LaNp4O12 (C2/m)
functional: r²SCAN
total spin magnetization with SOC: 6.52 μB per formula unit

Sb4SiTe7 (P-3m1), (0001) surface, ending in Te over Sb, Te and Sb, from the bulk band edges
functional: r2SCAN+rVV10
surface electron affinity: 4.27 eV

TaTiC (R3m, no. 160), Zr_{Ta} center (site 1 of 2), sublattice concentration 1/8
functional: PBEsol+DMFT
maximum dynamically screened moment of a d shell in the paramagnetic state: 0.128 Bohr magnetons
maximum instantaneous local moment of a d shell: 1.562 Bohr magnetons

Cd₂BaK₂S₄ (C2/m, no. 12)
functional: HSE
computed E_gap: 2.77 eV